rhombohedral NaSr3TaO6 (R-3c) | r2SCAN | vibrational free energy (50 K) 53 meV/atom | vibrational free energy (100 K) 51 meV/atom | vibrational free energy (200 K) 39 meV/atom | vibrational free energy (298 K) 18 meV/atom | vibrational free energy (600 K) -84 meV/atom | vibrational free energy (1000 K) -276 meV/atom
monoclinic PtGeS4 (C2/m) | r2SCAN+rVV10 | vibrational free energy (50 K) 46 meV/atom | vibrational free energy (100 K) 44 meV/atom | vibrational free energy (200 K) 32 meV/atom | vibrational free energy (298 K) 11 meV/atom | vibrational free energy (600 K) -95 meV/atom | vibrational free energy (1000 K) -293 meV/atom
orthorhombic Cs2AgCl3 (Pnma) | r2SCAN+rVV10 | vibrational free energy (50 K) 16 meV/atom | vibrational free energy (100 K) 7 meV/atom | vibrational free energy (200 K) -25 meV/atom | vibrational free energy (298 K) -70 meV/atom | vibrational free energy (600 K) -251 meV/atom | vibrational free energy (1000 K) -550 meV/atom
chalcopyrite MgGeSb2 | r2SCAN+rVV10 | vibrational free energy (50 K) 28 meV/atom | vibrational free energy (100 K) 22 meV/atom | vibrational free energy (200 K) -1 meV/atom | vibrational free energy (298 K) -35 meV/atom | vibrational free energy (600 K) -183 meV/atom | vibrational free energy (1000 K) -438 meV/atom
tetragonal MgCd4O5 (I4/m) | r2SCAN | vibrational free energy (50 K) 46 meV/atom | vibrational free energy (100 K) 44 meV/atom | vibrational free energy (200 K) 31 meV/atom | vibrational free energy (298 K) 8 meV/atom | vibrational free energy (600 K) -100 meV/atom | vibrational free energy (1000 K) -302 meV/atom
orthorhombic SmCoGe2 (Cmcm) | r2SCAN | vibrational free energy (50 K) 29 meV/atom | vibrational free energy (100 K) 25 meV/atom | vibrational free energy (200 K) 5 meV/atom | vibrational free energy (298 K) -26 meV/atom | vibrational free energy (600 K) -164 meV/atom | vibrational free energy (1000 K) -406 meV/atom
monoclinic RbSn4S8 (C2/m) | r2SCAN+rVV10 | vibrational free energy (50 K) 33 meV/atom | vibrational free energy (100 K) 29 meV/atom | vibrational free energy (200 K) 10 meV/atom | vibrational free energy (298 K) -20 meV/atom | vibrational free energy (600 K) -153 meV/atom | vibrational free energy (1000 K) -389 meV/atom
Er2O2Se (P-3m1) | r2SCAN | vibrational free energy (50 K) 47 meV/atom | vibrational free energy (100 K) 44 meV/atom | vibrational free energy (200 K) 30 meV/atom | vibrational free energy (298 K) 7 meV/atom | vibrational free energy (600 K) -104 meV/atom | vibrational free energy (1000 K) -308 meV/atom
β-Gd2B4O9 | r2SCAN | vibrational free energy (50 K) 107 meV/atom | vibrational free energy (100 K) 106 meV/atom | vibrational free energy (200 K) 101 meV/atom | vibrational free energy (298 K) 90 meV/atom | vibrational free energy (600 K) 29 meV/atom | vibrational free energy (1000 K) -100 meV/atom
tetragonal Al2BiAs (I-42d) | r2SCAN+rVV10 | vibrational free energy (50 K) 37 meV/atom | vibrational free energy (100 K) 33 meV/atom | vibrational free energy (200 K) 14 meV/atom | vibrational free energy (298 K) -15 meV/atom | vibrational free energy (600 K) -144 meV/atom | vibrational free energy (1000 K) -374 meV/atom
orthorhombic Cu2CdSnTe2Se2 (Fmm2) | r2SCAN+rVV10 | vibrational free energy (50 K) 22 meV/atom | vibrational free energy (100 K) 15 meV/atom | vibrational free energy (200 K) -12 meV/atom | vibrational free energy (298 K) -50 meV/atom | vibrational free energy (600 K) -212 meV/atom | vibrational free energy (1000 K) -486 meV/atom
orthorhombic CaAu (Cmcm) | r2SCAN | vibrational free energy (50 K) 19 meV/atom | vibrational free energy (100 K) 12 meV/atom | vibrational free energy (200 K) -17 meV/atom | vibrational free energy (298 K) -58 meV/atom | vibrational free energy (600 K) -227 meV/atom | vibrational free energy (1000 K) -511 meV/atom
tetragonal MnAu2 (I4/mmm) | r2SCAN | vibrational free energy (50 K) 20 meV/atom | vibrational free energy (100 K) 13 meV/atom | vibrational free energy (200 K) -15 meV/atom | vibrational free energy (298 K) -55 meV/atom | vibrational free energy (600 K) -220 meV/atom | vibrational free energy (1000 K) -499 meV/atom
tetragonal Ag2InGaS4 (I-4) | r2SCAN | vibrational free energy (50 K) 33 meV/atom | vibrational free energy (100 K) 27 meV/atom | vibrational free energy (200 K) 5 meV/atom | vibrational free energy (298 K) -28 meV/atom | vibrational free energy (600 K) -170 meV/atom | vibrational free energy (1000 K) -417 meV/atom
tetragonal Cs2NaMnF6 (I4/mmm) | r2SCAN+U | vibrational free energy (50 K) 38 meV/atom | vibrational free energy (100 K) 35 meV/atom | vibrational free energy (200 K) 18 meV/atom | vibrational free energy (298 K) -10 meV/atom | vibrational free energy (600 K) -135 meV/atom | vibrational free energy (1000 K) -359 meV/atom
clinopyroxene SrCoGe2O6 | r2SCAN+U | vibrational free energy (50 K) 68 meV/atom | vibrational free energy (100 K) 67 meV/atom | vibrational free energy (200 K) 57 meV/atom | vibrational free energy (298 K) 40 meV/atom | vibrational free energy (600 K) -47 meV/atom | vibrational free energy (1000 K) -218 meV/atom
monoclinic MoSbOF9 (P2_1/c) | r2SCAN+rVV10 | vibrational free energy (50 K) 60 meV/atom | vibrational free energy (100 K) 57 meV/atom | vibrational free energy (200 K) 42 meV/atom | vibrational free energy (298 K) 19 meV/atom | vibrational free energy (600 K) -87 meV/atom | vibrational free energy (1000 K) -284 meV/atom
cubic Fr4RbHg3F12 (Im-3m) | r2SCAN | vibrational free energy (50 K) 23 meV/atom | vibrational free energy (100 K) 16 meV/atom | vibrational free energy (200 K) -13 meV/atom | vibrational free energy (298 K) -53 meV/atom | vibrational free energy (600 K) -218 meV/atom | vibrational free energy (1000 K) -496 meV/atom
Ba2YInS5 (Cmc21) | r2SCAN+rVV10 | vibrational free energy (50 K) 31 meV/atom | vibrational free energy (100 K) 27 meV/atom | vibrational free energy (200 K) 7 meV/atom | vibrational free energy (298 K) -23 meV/atom | vibrational free energy (600 K) -160 meV/atom | vibrational free energy (1000 K) -400 meV/atom
monoclinic SrCa5O6 (C2/m) | r2SCAN | vibrational free energy (50 K) 52 meV/atom | vibrational free energy (100 K) 51 meV/atom | vibrational free energy (200 K) 42 meV/atom | vibrational free energy (298 K) 24 meV/atom | vibrational free energy (600 K) -70 meV/atom | vibrational free energy (1000 K) -252 meV/atom
ZnC2S2O6F6 (R-3) | r2SCAN+rVV10 | vibrational free energy (50 K) 96 meV/atom | vibrational free energy (100 K) 93 meV/atom | vibrational free energy (200 K) 83 meV/atom | vibrational free energy (298 K) 65 meV/atom | vibrational free energy (600 K) -18 meV/atom | vibrational free energy (1000 K) -178 meV/atom
tetragonal Sr2Ca2As2O (I4/mmm) | r2SCAN+rVV10 | vibrational free energy (50 K) 32 meV/atom | vibrational free energy (100 K) 28 meV/atom | vibrational free energy (200 K) 9 meV/atom | vibrational free energy (298 K) -21 meV/atom | vibrational free energy (600 K) -155 meV/atom | vibrational free energy (1000 K) -391 meV/atom
monoclinic SmSnF7 (P2_1/c) | r2SCAN | vibrational free energy (50 K) 50 meV/atom | vibrational free energy (100 K) 47 meV/atom | vibrational free energy (200 K) 34 meV/atom | vibrational free energy (298 K) 12 meV/atom | vibrational free energy (600 K) -96 meV/atom | vibrational free energy (1000 K) -297 meV/atom
triclinic C10H14MnN8O2 (P-1) | r2SCAN+rVV10 | vibrational free energy (50 K) 199 meV/atom | vibrational free energy (100 K) 197 meV/atom | vibrational free energy (200 K) 190 meV/atom | vibrational free energy (298 K) 178 meV/atom | vibrational free energy (600 K) 119 meV/atom | vibrational free energy (1000 K) 4 meV/atom